Computed values

At the LDA+U level, the point defect Fe_Ge in cristobalite-type GeO2 (P4_12_12) (substitution level 1/8) shows a cell spin magnetic moment of 4.001 μB and a maximum site-projected spin moment of 3.620 μB. At the PBEsol+D3(BJ) level, the point defect C_N (next to 4 Al) in Al3Ga4N3P4 (Cm) (substitution level 1/9) (remark: doubtful) shows a cell spin magnetic moment of 0.363 μB and a maximum site-projected spin moment of 0.020 μB. At the r2SCAN+rVV10 level, a neutral W vacancy (site 2 of 3) in WSe2 (P-6m2) (36-atom cell) (remark: doubtful: the moment doesn't fit the electron count, so bands are partly filled on this k-mesh) shows a cell spin magnetic moment of 0.629 μB and a maximum site-projected spin moment of 0.087 μB. According to r2SCAN+rVV10, the point defect P_Se (site 3 of 3) in Zn5Mg3S5Se3 (Pm) (substitution level 1/6) (remark: doubtful: the moment doesn't fit the electron count, so bands are partly filled on this k-mesh) has a cell spin magnetic moment of 0.556 μB and a maximum site-projected spin moment of 0.169 μB.